First-principles data

Crystal; Symmetry; Case; Method; Remark; Emission FWHM at room temperature for electron capture in charge state -1 [eV]
AlInMgTe₄; I4̄; Mg vacancy defect (Vac_Mg); r²SCAN+rVV10 with HSE06 band edges; further charges may be stable; 0.31